First-principles data

When monoclinic PbSi<sub>3</sub>C<sub>3</sub>Sn in Pm, No. 6 is calculated with HSE06, the cell volume is 125.1 Å³, the number of formula units Z is 1 and the volume per atom is 15.63 Å³.